Simulation summary

LiAg3ZrSe4 (P-43m)
functional: r2SCAN
conventional cell volume: 237.4 Å³
number of formula units Z: 1

In5NP2As2 (R3m, No. 160)
functional: PBE
conventional cell volume (hexagonal axes, 30 atoms): 764.7 Å³

bismuth indium telluride Bi2InTe3 (P-3m1, No. 164)
functional: r2SCAN+rVV10
conventional cell volume: 1269 Å³
number of formula units Z: 6

La2Ge2Te (R-3m, No. 166)
functional: PBEsol
conventional cell volume (hexagonal axes, 15 atoms): 405.9 Å³
volume per atom: 27.06 Å³

Pd15Tl3Bi2 intermetallic (P4/mmm, No. 123)
functional: r2SCAN
conventional cell volume (Z = 1): 336.0 Å³

Nb2Mo2CN2 (Imm2, No. 44)
functional: HSE06
conventional cell volume: 158.1 Å³
number of atoms in the cell: 14
volume per atom: 11.29 Å³

antiperovskite La3AlN
functional: PBEsol
conventional cell volume (5 atoms): 126.9 Å³

YScZnAg intermetallic (P4mm, No. 99)
functional: PET-MAD-S 1.6 (machine-learned potential)
conventional cell volume: 85.07 Å³
number of atoms in the cell: 4

vanadium silver telluride V4AgTe8 (F-43m, No. 216)
functional: PBEsol
conventional cell volume: 1290 Å³
number of atoms in the cell: 52

EuCo2As2 (I4/mmm)
functional: PBEsol
conventional cell volume: 160.0 Å³
number of atoms in the cell: 10

Ga4SnSb2Te (Fmm2, No. 42)
functional: PBE0
conventional cell volume: 2812 Å³
number of atoms in the cell: 96

W3MnB4 (Pmm2)
functional: r2SCAN
conventional cell volume (8 atoms): 79.60 Å³

Cd3ZnS4 (I-42m)
functional: HSE06
conventional cell volume (16 atoms): 383.8 Å³
volume per atom: 23.99 Å³

strontium aluminum silicide Sr3Al2Si4 (P-62m, No. 189)
functional: r2SCAN
conventional cell volume (Z = 1): 216.0 Å³

CuInSe2 (I-42m)
functional: HSE06
conventional cell volume (16 atoms): 438.8 Å³

Eu2Y intermetallic (I4/mmm, No. 139)
functional: r2SCAN+rVV10
conventional cell volume: 225.2 Å³
number of formula units Z: 2

copper vanadium selenide Cu3VSe4 (I-42m, No. 121)
functional: r2SCAN
conventional cell volume: 331.5 Å³
number of formula units Z: 2

cadmium chromium telluride CdCr2Te4 (Fd-3m, No. 227)
functional: r2SCAN
conventional cell volume (56 atoms): 1590 Å³

SeO2 (P4_12_12, No. 92)
functional: PBEsol
conventional cell volume: 169.0 Å³
number of atoms in the cell: 12

CsRu(PO4)2 (P-3, No. 147)
functional: r2SCAN
conventional cell volume (12 atoms): 186.5 Å³

La2PtAuAl6 intermetallic (P4mm, No. 99)
functional: r2SCAN
conventional cell volume (Z = 1): 206.4 Å³

lead tin telluride PbSn4Te5 (C2/m, No. 12)
functional: PET-OMat-S (machine-learned potential)
conventional cell volume: 667.9 Å³
number of atoms in the cell: 20

lanthanum zinc silicide LaZnSi (I-4m2, No. 119)
functional: PBEsol
conventional cell volume (12 atoms): 258.6 Å³
volume per atom: 21.55 Å³

tungsten oxide WO3 (P2_1/c, No. 14)
functional: r2SCAN+U
conventional cell volume (Z = 4): 211.8 Å³